First-principles data

r²SCAN gives aluminum tantalate (I-4m2) a ρ_calc of 6.59 g cm⁻³, a formation energy ΔE_cp relative to the most competing phases of 79 meV/atom and a cohesive energy E_c of 6.95 eV per atom. In experiments on AlTaO4 (alumotantite, Pbcn), the density is 7.47 g/cm³.
r²SCAN gives Ti3N2 (Pbcn) a ρ_calc of 5.13 g cm⁻³, a formation energy ΔE_cp relative to the most competing phases of 318 meV/atom, a cohesive energy E_c of 6.08 eV per atom and a density of states at the Fermi level of 0.59 per eV per atom.